Computed values

* intermetallic TbZn (Pm-3m, no. 221): r2SCAN net magnetic moment excluding 4f moments 0.26 μB per formula unit, magnetic polarization J with 4f moments omitted 0.068 T, percentage spin polarisation at E_F without 4f moments 11